| Compound | Space group | Case | Method | Electronic heat capacity coefficient γ [mJ/(mol K²)] | expt. |
|---|---|---|---|---|---|
| NbIr | #123 | - | PBEsol+DMFT | 3.956 | - |
| C54-titanium disilicide (TiSi2) | - | -3.6% biaxial strain in the (001) plane, other dimensions held | PBEsol+DMFT | 2.754 | unstrained TiSi2 (face-centred orthorhombic, Fddd): Sommerfeld coefficient = 3.36 mJ/(mol K²) (single crystal, low-temperature heat capacity) |
| FeZn2Al3Ga3 | P-62m | - | PBEsol+DMFT | 9.423 | - |
| Y2ScRh3 | #123 | - | PBEsol+DMFT | 7.608 | - |
| TiSeTe | #164 | - | PBEsol+DMFT | 3.021 | - |
| FeCo3Ni3 | #160 | - | PBEsol+DMFT | 105.42 | - |
| CaMnRhP2 | #119 | +1% uniaxial strain along [100] | PBEsol+DMFT | 6.255 | - |
| MnAl2Si | #194 | - | PBEsol+DMFT | 5.252 | - |
| MoRh3Zn2 | #123 | - | PBEsol+DMFT | 10.188 | - |
| CoNi3 | R-3m | - | PBEsol+DMFT | 70.84 | - |
| Hf4NiGaN2 | #187 | - | PBEsol+DMFT | 12.832 | - |
| Nb2Co4Pt3 | P-3m1 | - | PBEsol+DMFT | 37.080 | - |